At the DFT (PBEsol) level, MnWC2 [P6_3/mmc] shows a cell volume V (Z = 2) of 73.41 Å³.
According to r2SCAN meta-GGA, KHg2 [Imma] has a cell volume V (12 atoms) of 378.4 Å³.
At the r²SCANh level, ZnMoN2 [P6_3mc] shows a cell volume V of 82.88 Å³ and a number of atoms in the cell of 8.
At the r2SCAN meta-GGA level, EuNiAs [P6_3/mmc] shows a cell volume V of 120.3 Å³ and a number of atoms in the cell of 6.
According to r2SCAN meta-GGA, NaZnP [P4/nmm] has a cell volume V of 111.5 Å³, a number of atoms in the cell of 6 and a volume per atom of 18.58 Å³.
At the r²SCAN+SOC level, Ag7Al [Fmmm] shows a cell volume V of 542.8 Å³, a number of formula units Z of 4 and a volume per atom of 16.96 Å³.
At the DFT (PBE) level, WN (tungsten mononitride) [P6_3mc] shows a cell volume V (Z = 2) of 47.47 Å³.
At the HSE06 hybrid DFT level, tetragonal Rb2KInF6 shows a cell volume V (20 atoms) of 384.2 Å³ and a volume per atom of 19.21 Å³.